DFT results

Task: estimate the GGA-PBEsol result for Zr2TiMnAl3 (P6mm).
Answer: unit cell volume 116.7 Å³, number of formula units Z 1 and volume per atom 16.67 Å³

Task: estimate the GGA-PBE result for EuZnAlP2 (P21/m).
Answer: unit cell volume (10 atoms) 198.5 Å³

Task: estimate the GGA-PBE result for Li2NpSi2 (I4/mmm).
Answer: unit cell volume 178.5 Å³, number of atoms in the cell 10 and volume per atom 17.85 Å³

Task: estimate the r²SCAN result for AcAuTeO6 (P312).
Answer: unit cell volume (9 atoms) 136.9 Å³ and volume per atom 15.22 Å³

Q: What does r²SCAN+D4 give for Cr5Si3 (I4/mcm)?
A: The unit cell volume (32 atoms) is 385.0 Å³ and the volume per atom is 12.03 Å³.

Q: What does r²SCAN give for K2Sn(AsO4)2 (P-3)?
A: The unit cell volume is 213.5 Å³, the number of atoms in the cell is 13 and the volume per atom is 16.42 Å³.

Task: estimate the r²SCAN+rVV10 result for BiAs2Te3 (P-3m1).
Answer: unit cell volume (Z = 2) 350.4 Å³

Task: estimate the r²SCAN result for BaMg5Pt2 (Immm).
Answer: unit cell volume 377.3 Å³, number of formula units Z 2 and volume per atom 23.58 Å³

Q: What does r²SCAN+D3(BJ) give for gallium monoselenide (C2/m)?
A: The unit cell volume (Z = 4) is 196.8 Å³.

Task: estimate the BLYP result for Hf2InS (R3m).
Answer: unit cell volume (hexagonal axes) 254.2 Å³, number of formula units Z 3 and volume per atom 21.18 Å³

Q: What does rSCAN give for cubic diamond (carbon)?
A: The unit cell volume is 44.94 Å³ and the number of atoms in the cell is 8.

Q: What does PBE+U give for NiZn3Fe8O16 (Pmm2)?
A: The unit cell volume is 310.8 Å³ and the number of atoms in the cell is 28.